{"compound": "Rb2Na", "space_group": "No. 194", "method": "hybrid DFT (HSE06)", "theoretical Eg [eV]": 0.0}
{"compound": "Hg2ZnTe3", "space_group": "No. 119", "system": "(1 0 0) slab, slab thickness = 11.2 Å", "method": "r2SCAN+D3(BJ)", "surface ionization potential (IP) [eV]": 5.1}
{"compound": "A15 V3Ga", "system": "-1.5% (001) biaxial strain", "method": "hybrid DFT (HSE06)", "wavenumber of the lowest-lying optical phonon at the Brillouin zone centre (negative if imaginary) [cm^-1]": 54.57}
{"compound": "HgMoO4", "space_group": "No. 15", "system": "(1 1 1) slab", "method": "DFT (r2SCAN)", "surface ionization potential (IP) [eV]": 7.7}
{"compound": "Sc3ZrN4", "space_group": "No. 65", "method": "DFT (r2SCAN)", "visible transmittance T_vis at a film thickness of 10 nm [%]": 93, "hyperbolic bandwidth [eV]": 0.00, "interband ε2 averaged over 800–2500 nm": 0.86}
{"compound": "Ag3SbS4", "space_group": "Pmn21", "method": "DFT (r2SCAN)", "pressure coefficient of the band gap dE_g/dP [meV/GPa]": 6.2, "theoretical ∂Eg/∂(ln V) [eV]": -0.31, "theoretical dE_g^dir/d ln V [eV]": -0.31, "incompressibility K [GPa]": 50.4}
{"compound": "YNi2GaSi", "space_group": "P4/nmm", "method": "DFT (r2SCAN)", "superconducting gap Δ [meV]": 0.074, "London magnetic penetration depth [nm]": 49, "superconducting coherence length [nm]": 960, "electronic specific heat coefficient γ including electron-phonon enhancement [mJ/(K² mol of formula units)]": 9.8, "Fermi-level density of states g(EF) summed over spin [per eV per atom]": 0.58, "ħω_p [eV]": 4.8}
{"compound": "ThNH", "space_group": "No. 62", "method": "DFT (r2SCAN)", "magnetization M [μB/atom]": 0.0}
{"compound": "Sr2TiMoO6", "space_group": "Pmmm", "method": "hybrid DFT (HSE06)", "max abs(m) in Mo atomic spheres [μ_B]": 0.90}
{"compound": "Te-Ge-Se-Ag glass (27 at.% Ge, 25 at.% Se and 18 at.% Ag, balance Te)", "method": "r2SCAN+rVV10", "remark": "a learned potential made the glass", "density (d) [g/cm^3]": 5.848, "Young's modulus [GPa]": 29.497, "mean coordination number": 3.627, "avg. bond length [Å]": 2.682, "energy of formation ΔEf [eV per atom]": -0.050}
{"compound": "InGeTe3", "space_group": "R-3", "system": "I on Te's site, in the growth that favours it most", "method": "r2SCAN+rVV10 with HSE06 band edges", "formation energy at the VBM for charge state +1 [eV]": 0.18, "formation energy at the VBM for charge state 0 [eV]": 1.32, "formation energy at the VBM for charge state -1 [eV]": 2.51}
{"compound": "K2NpSnCl8", "space_group": "No. 10", "method": "r2SCAN+U", "energy above the ground-state hull [meV/atom]": 105, "theoretical density [g/cm^3]": 2.94}
{"compound": "LiPu(HF2)2F2", "space_group": "No. 14", "method": "r2SCAN shifted to the HSE06 gap", "long-wavelength limit of the optical refractive index n∞": 1.47, "electronic contribution to the dielectric constant": 2.15, "n at 589 nm": 1.48, "birefringence in the long-wavelength limit": 0.057, "double refraction for 589 nm light": 0.058, "Abbe number": 81}
{"compound": "Sr3BeN2O", "space_group": "No. 123", "method": "PET-OMAD-S (machine-learned potential)", "bulk modulus B [GPa]": 76}
{"compound": "C15H10CdO6", "space_group": "No. 13", "system": "H vacancy (V(H)), 4g site (0.47, 0.07, 0.1), chemical potentials set by the decomposition products", "method": "r2SCAN+rVV10 with HSE06 band edges", "formation energy at the VBM for charge state +1 [eV]": 1.98, "formation energy at the VBM for charge state 0 [eV]": 2.16}
{"compound": "TaVB2", "space_group": "No. 38", "method": "DFT (r2SCAN)", "electronic density of states at the Fermi level N(EF) [per eV per atom]": 0.25}
{"compound": "Pb4Ge3Sn", "space_group": "R3m", "method": "rev-vdW-DF2", "wavenumber of the lowest-lying optical phonon at the Brillouin zone centre (negative if imaginary) [cm^-1]": 15.66}
{"compound": "B20 FeGe", "space_group": "No. 198", "method": "vdW-DF-cx", "formation energy per atom [eV per atom]": -0.2}
{"compound": "Sr2NiCu", "space_group": "No. 194", "method": "r2SCAN+rVV10", "average volume per atom [Å3/atom]": 29}
{"compound": "Ag(HF2)F3", "space_group": "No. 2", "method": "hybrid DFT (HSE06)", "theoretical Eg [eV]": 1.8}
{"compound": "α-Nb2C", "space_group": "No. 62", "system": "dilute Al solute", "method": "DFT (r2SCAN)", "remark": "it replaces Nb", "ΔH_sol at saturation [eV]": 1.88, "relaxation volume ΔV_rel [Å³ per solute atom]": -2.3}
{"compound": "Cu2HgSnTe2Se2", "space_group": "C2", "system": "(001) surface, ending in half a plane of Hg over Te", "method": "r2SCAN+rVV10", "surface energy per unit area [J/m^2]": 0.5}
{"compound": "LiIO4", "space_group": "No. 14", "method": "DFT (r2SCAN)", "NN I–O separation [Å]": 1.77, "NN Li–O separation [Å]": 2.00}
{"compound": "BiInS2", "space_group": "No. 12", "system": "electrons", "method": "r2SCAN+SOC", "remark": "The undoped crystal's own electrons and holes change the coefficient by 10 μV/K or more up to 10²⁰ per cm³ at 300 K, up to 10²⁰ at 600 K and up to 10²¹ at 900 K, and the second set's often at heavier doping and lower temperature too. Those values, of which some even have their sign reversed, hang on the overlap, and on giving electrons and holes the same relaxation time. r2SCAN can close a real gap. HSE06 gives these bands no gap", "maximum PF/τ at 300 K [×10¹⁰ W/(m K² s)]": 8.2, "maximum PF/τ at 600 K [×10¹⁰ W/(m K² s)]": 20, "maximum PF/τ at 900 K [×10¹⁰ W/(m K² s)]": 24}
{"compound": "Ba3U2O7", "space_group": "No. 5", "method": "r2SCAN+U shifted to the HSE06 gap", "refractive index at 589 nm nearly normal to the bc plane": 2.23, "n(589 nm) at 8° from c": 2.31, "refractive index along the b axis at 589 nm": 2.34}
{"compound": "Li8Si", "space_group": "No. 139", "method": "DFT (PBEsol)", "formation energy per atom [eV per atom]": -0.1}
{"compound": "Y3RhGa3Si2", "space_group": "No. 189", "method": "SevenNet-0 (machine-learned potential)", "remark": "without LO-TO splitting", "maximum zone-center phonon frequency (no LO-TO splitting) [cm^-1]": 230}
{"compound": "MgSnO3", "space_group": "No. 63", "method": "DFT (PBEsol)", "threshold energy for strong absorption (10 per micrometer) [eV]": 3.722, "reflectivity at 589 nm [%]": 14.56, "n at 589 nm": 2.233, "k (589 nm)": 0.039, "n at 193 nm": 2.351, "k (193 nm)": 0.640}
{"compound": "Mo3Rh2Co", "space_group": "No. 187", "method": "PBEsol+SOC", "electronic DOS in a window of about ±0.2 eV centered on the Fermi energy [states/eV per atom]": 0.981, "maximum spin magnetic moment on a single atom [μ_B]": 0.524, "maximum absolute site-resolved orbital moment m_orb [μ_B]": 0.042}
{"compound": "PaSeCl2", "space_group": "No. 11", "method": "r2SCAN+rVV10", "conduction-band effective mass [mₑ]": 16.00}
{"compound": "NdPdScTe3", "space_group": "No. 11", "method": "r2SCAN+rVV10", "formation energy per atom [eV per atom]": -1.4}
{"compound": "Sr9Ni7O21", "space_group": "No. 167", "method": "r2SCAN+U", "theoretical density [g/cm^3]": 5.49, "ΔE vs. competing phases [meV/atom]": 3}